Simulation summary

Crystal, Symmetry, Functional, "Figure of merit zT at 600 K and optimal hole doping, with κ_l scaled from its 300 K value"
Y2TeS2, Immm, "derived from AMSET without the carriers' screening of phonons (r2SCAN's bands fitted to HSE06's, with spin-orbit coupling), and from the phonons' Boltzmann equation (r2SCAN)", 0.122
Sc2O2S, P63/mmc, "derived from AMSET without the carriers' screening of phonons (r2SCAN's bands fitted to HSE06's, with spin-orbit coupling), and from the phonons' Boltzmann equation (r2SCAN+rVV10)", 0.053